Simulation summary

Q: What does PBEsol give for rhombohedral InNbO₂ [#166]?
A: The unit-cell volume (hexagonal axes, 12 atoms) is 171.2 Å³.

Q: What does PET-MAD-S 1.6 (machine-learned potential) give for monoclinic TaNbAsSb [#8]?
A: The volume of the conventional unit cell is 309.3 Å³, the number of formula units Z is 4 and the volume per atom is 19.33 Å³.

Q: What does PBEsol give for tetragonal CuBS₂ [#122]?
A: The volume of the unit cell is 219.9 Å³ and the number of atoms in the cell is 16.

Q: What does AM05 give for rhombohedral Sc₃InO₆ [#148]?
A: The unit cell volume (hexagonal axes, Z = 6) is 735.1 Å³.

Q: What does HSE06 give for rhombohedral Ca₃UO₆ (tricalcium uranate) [#148]?
A: The unit-cell volume (hexagonal axes) is 912.6 Å³ and the number of formula units Z is 6.

Q: What does SevenNet-l3i5 (machine-learned potential) give for monoclinic PtP₂ (platinum diphosphide) [#15]?
A: The cell volume is 209.8 Å³, the number of formula units Z is 4 and the volume per atom is 17.48 Å³.

Q: What does r2SCAN give for monoclinic RbYP₂O₇ [#14]?
A: The volume of the unit cell is 711.9 Å³ and the number of atoms in the cell is 44.

Q: What does rev-vdW-DF2 give for tetragonal CaZr₂Pt₂ [#139]?
A: The volume of the unit cell is 229.7 Å³ and the number of atoms in the cell is 10.

Q: What does r2SCAN give for trigonal Rb₄Fe₄O₇F₂ [#150]?
A: The cell volume (Z = 1) is 329.3 Å³ and the volume per atom is 19.37 Å³.

Task: estimate the PBEsol result for Na2O [Pnma].
Answer: unit cell volume (Z = 4) 158.3 Å³

Q: What does SevenNet-0 (machine-learned potential) give for BaMgInSn2 [I-4m2]?
A: The unit cell volume is 310.6 Å³, the number of formula units Z is 2 and the volume per atom is 31.06 Å³.

Task: estimate the PET-MAD-S 1.6 (machine-learned potential) result for rhombohedral Al₇P₄As₃ [#146].
Answer: unit cell volume (hexagonal axes) 903.7 Å³ and number of formula units Z 3

Task: estimate the PBEsol result for tetragonal V₄FeIr₅ [#123].
Answer: unit cell volume (Z = 1) 133.0 Å³

Task: estimate the PBEsol result for trigonal Ge₆SSe₄Te [#156].
Answer: conventional cell volume (Z = 1) 266.5 Å³

Q: What does r2SCAN give for trigonal AuMoN [#147]?
A: The cell volume V is 929.5 Å³ and the number of atoms in the cell is 72.

Q: What does PET-OMAD-S+D3(BJ) (machine-learned potential) give for monoclinic Li₂ZnBrCl₃ [#8]?
A: The unit cell volume (Z = 2) is 306.8 Å³.

Q: What does r2SCAN give for monoclinic Sn₂GeO₆ [#14]?
A: The unit-cell volume is 200.5 Å³ and the number of atoms in the cell is 18.

Task: estimate the PET-MAD-S 1.6 (machine-learned potential) result for orthorhombic Rh₂PtCu₂Al₃ [#35].
Answer: cell volume V 215.9 Å³ and number of atoms in the cell 16

Q: What does r2SCAN+rVV10 give for Sr8Sb5Br [I-4]?
A: The cell volume V (28 atoms) is 980.6 Å³ and the volume per atom is 35.02 Å³.

Q: What does LDA give for cubic NaMgSb [#216]?
A: The unit cell volume is 319.1 Å³, the number of atoms in the cell is 12 and the volume per atom is 26.59 Å³.

Task: estimate the PBEsol result for orthorhombic CsMg₃ZnBiAs₂ [#25].
Answer: cell volume V (Z = 1) 220.8 Å³ and volume per atom 27.59 Å³

Q: What does PBEsol give for tetragonal VGeS₄ [#109]?
A: The unit cell volume (24 atoms) is 444.9 Å³.

Task: estimate the SevenNet-0 (machine-learned potential) result for tetragonal TiNbGa₆ [#123].
Answer: unit cell volume 128.2 Å³ and number of formula units Z 1

Task: estimate the rev-vdW-DF2 result for trigonal Sn₂NbSe₃Te₃ [#156].
Answer: unit cell volume (Z = 1) 245.2 Å³